Computed values

formula & space group & method & result \\
\hline
CsRbO & R3m & HSE06 & unit cell volume (hexagonal axes, 9 atoms) 309.6 Å³; volume per atom 34.40 Å³ \\
WSe3 & P4/ncc & GGA-PBE & unit cell volume (16 atoms) 473.8 Å³ \\
Tl$_{2}$Ba$_{3}$P$_{4}$ & #15 & r²SCAN & conventional cell volume 1121 Å³; number of formula units Z 4 \\
SnCu$_{2}$P$_{2}$ & #164 & GGA-PBEsol & unit-cell volume 82.23 Å³; number of formula units Z 1 \\
Ta$_{2}$CuLiO$_{6}$ & #146 & SevenNet-0+D3(BJ) (machine-learned potential) & cell volume (hexagonal axes) 326.3 Å³; number of atoms in the cell 30 \\
KNa3Au2Bi2 & Pm & r2SCAN+rVV10 & cell volume V 225.0 Å³; number of formula units Z 1 \\
InGa3Se2S2 & P3m1 & PBE+D3(BJ) & unit-cell volume (8 atoms) 193.7 Å³ \\
Ta4Nb4C7P & Imm2 & PET-OMat-S (machine-learned potential) & volume of the conventional unit cell (32 atoms) 393.5 Å³ \\
Hf2Ru & P-3m1 & r²SCAN & volume of the conventional unit cell (6 atoms) 110.2 Å³ \\
ScCsTe$_{2}$ & #166 & r²SCAN & cell volume V (hexagonal axes) 435.4 Å³; number of formula units Z 3 \\
As$_{2}$Te$_{3}$ & #12 & rev-vdW-DF2 & unit-cell volume (Z = 2) 276.1 Å³ \\
NiVSi & #62 & r²SCAN & cell volume V (Z = 4) 146.3 Å³ \\